{"formula": "F-43m LuNiSb (110)/F-43m silicon carbide (110)", "xc": "r2SCAN+rVV10 with HSE06 band edges", "VBO (LuNiSb − SiC) [eV]": 1.68, "CBO (LuNiSb − SiC) [eV]": -0.196}